DFT results

At the r2SCAN level, AgBi2NpO8 [P-1] shows an average volume of silver atoms by Bader partitioning of 16.8 Å^3, an average volume of bismuth atoms by Bader partitioning of 18.3 Å^3, an average volume of neptunium atoms by Bader partitioning of 13.6 Å^3 and an average volume of oxygen atoms by Bader partitioning of 14.0 Å^3.
At the r2SCAN level, LaPdGeSi [Cmcm] shows an average volume of lanthanum atoms by Bader partitioning of 22.0 Å^3, an average volume of palladium atoms by Bader partitioning of 20.5 Å^3, an average volume of germanium atoms by Bader partitioning of 23.9 Å^3 and an average volume of silicon atoms by Bader partitioning of 15.0 Å^3.
According to r2SCAN+rVV10, C14H10BrNS [P-1] has an average volume of carbon atoms by Bader partitioning of 10.4 Å^3, an average volume of hydrogen atoms by Bader partitioning of 6.7 Å^3, an average volume of nitrogen atoms by Bader partitioning of 15.2 Å^3, an average volume of sulfur atoms by Bader partitioning of 25.8 Å^3 and an average volume of bromine atoms by Bader partitioning of 35.9 Å^3.
At the r2SCAN level, SrCaLa2Co [P4/mmm] shows an average volume of strontium atoms by Bader partitioning of 33.1 Å^3, an average volume of calcium atoms by Bader partitioning of 19.8 Å^3, an average volume of lanthanum atoms by Bader partitioning of 41.9 Å^3 and an average volume of cobalt atoms by Bader partitioning of 37.0 Å^3.
At the r2SCAN level, SrMgRh2Ga2 [P-3m1] shows an average volume of strontium atoms by Bader partitioning of 20.5 Å^3, an average volume of magnesium atoms by Bader partitioning of 5.5 Å^3, an average volume of rhodium atoms by Bader partitioning of 25.8 Å^3 and an average volume of gallium atoms by Bader partitioning of 20.3 Å^3.
According to r2SCAN+U, V3O7 [I4/mmm] has an average volume of vanadium atoms by Bader partitioning of 6.7 Å^3 and an average volume of oxygen atoms by Bader partitioning of 13.4 Å^3.
According to r2SCAN+rVV10, CH5FO4PSc [P212121] has an average volume of scandium atoms by Bader partitioning of 8.3 Å^3, an average volume of hydrogen atoms by Bader partitioning of 4.5 Å^3, an average volume of carbon atoms by Bader partitioning of 12.6 Å^3, an average volume of phosphorus atoms by Bader partitioning of 3.4 Å^3, an average volume of oxygen atoms by Bader partitioning of 16.6 Å^3 and an average volume of fluorine atoms by Bader partitioning of 14.4 Å^3.
At the r2SCAN level, Rh4Zn3Si [R-3m] shows an average volume of rhodium atoms by Bader partitioning of 15.8 Å^3, an average volume of zinc atoms by Bader partitioning of 10.2 Å^3 and an average volume of silicon atoms by Bader partitioning of 10.1 Å^3.
According to r2SCAN, Ca3Au3Sn [C2/m] has an average volume of calcium atoms by Bader partitioning of 15.0 Å^3, an average volume of gold atoms by Bader partitioning of 34.7 Å^3 and an average volume of tin atoms by Bader partitioning of 27.8 Å^3.
According to r2SCAN+U, Na3Co5O10 [Cm] has an average volume of sodium atoms by Bader partitioning of 8.4 Å^3, an average volume of cobalt atoms by Bader partitioning of 7.0 Å^3 and an average volume of oxygen atoms by Bader partitioning of 12.6 Å^3.
According to r2SCAN+rVV10, NaGdPo2 [R-3m] has an average volume of sodium atoms by Bader partitioning of 10.4 Å^3, an average volume of gadolinium atoms by Bader partitioning of 19.8 Å^3 and an average volume of polonium atoms by Bader partitioning of 52.6 Å^3.
According to r2SCAN, Y2Mg3Ga4 [Cmce] has an average volume of yttrium atoms by Bader partitioning of 18.3 Å^3, an average volume of magnesium atoms by Bader partitioning of 7.2 Å^3 and an average volume of gallium atoms by Bader partitioning of 32.4 Å^3.
At the r2SCAN level, Ra2Cu2O3 [C2/m] shows an average volume of radium atoms by Bader partitioning of 31.7 Å^3, an average volume of copper atoms by Bader partitioning of 22.5 Å^3 and an average volume of oxygen atoms by Bader partitioning of 16.8 Å^3.
According to r2SCAN, Ag2Ga [Cmcm] has an average volume of silver atoms by Bader partitioning of 17.5 Å^3 and an average volume of gallium atoms by Bader partitioning of 15.7 Å^3.
At the r2SCAN+U+rVV10 level, WTeBr9 [P2_1/m] shows an average volume of tungsten atoms by Bader partitioning of 13.4 Å^3, an average volume of tellurium atoms by Bader partitioning of 20.6 Å^3 and an average volume of bromine atoms by Bader partitioning of 35.6 Å^3.
At the r2SCAN level, MnRh5Zn4 [P4/mmm] shows an average volume of manganese atoms by Bader partitioning of 10.1 Å^3, an average volume of rhodium atoms by Bader partitioning of 16.4 Å^3 and an average volume of zinc atoms by Bader partitioning of 10.5 Å^3.
At the r2SCAN level, ScZr3Zn6 [P2_1/m] shows an average volume of scandium atoms by Bader partitioning of 11.6 Å^3, an average volume of zirconium atoms by Bader partitioning of 16.6 Å^3 and an average volume of zinc atoms by Bader partitioning of 18.9 Å^3.
At the r2SCAN level, Nb2VPd [P4/mmm] shows an average volume of niobium atoms by Bader partitioning of 16.3 Å^3, an average volume of vanadium atoms by Bader partitioning of 12.3 Å^3 and an average volume of palladium atoms by Bader partitioning of 19.4 Å^3.
At the r2SCAN+rVV10 level, calcium tellurite (CaTeO3) [Pca2_1] shows an average volume of calcium atoms by Bader partitioning of 12.4 Å^3, an average volume of tellurium atoms by Bader partitioning of 20.8 Å^3 and an average volume of oxygen atoms by Bader partitioning of 16.8 Å^3.
At the r2SCAN+rVV10 level, Cs2SrTa6Cl18 [R-3] shows an average volume of cesium atoms by Bader partitioning of 35.2 Å^3, an average volume of strontium atoms by Bader partitioning of 18.9 Å^3, an average volume of tantalum atoms by Bader partitioning of 13.7 Å^3 and an average volume of chlorine atoms by Bader partitioning of 27.8 Å^3.
According to r2SCAN, Mg2HfCo9 [R-3m] has an average volume of magnesium atoms by Bader partitioning of 5.5 Å^3, an average volume of hafnium atoms by Bader partitioning of 14.1 Å^3 and an average volume of cobalt atoms by Bader partitioning of 14.5 Å^3.
At the r2SCAN level, La4AuGe [Pnma] shows an average volume of lanthanum atoms by Bader partitioning of 27.6 Å^3, an average volume of gold atoms by Bader partitioning of 36.9 Å^3 and an average volume of germanium atoms by Bader partitioning of 34.8 Å^3.
According to r2SCAN+rVV10, Ga2Sn2Bi [P4/mbm] has an average volume of gallium atoms by Bader partitioning of 20.3 Å^3, an average volume of tin atoms by Bader partitioning of 25.5 Å^3 and an average volume of bismuth atoms by Bader partitioning of 31.2 Å^3.
According to r2SCAN+rVV10, Sr2ZnBiSb [Cmc2_1] has an average volume of strontium atoms by Bader partitioning of 21.6 Å^3, an average volume of zinc atoms by Bader partitioning of 20.2 Å^3, an average volume of bismuth atoms by Bader partitioning of 48.2 Å^3 and an average volume of antimony atoms by Bader partitioning of 51.6 Å^3.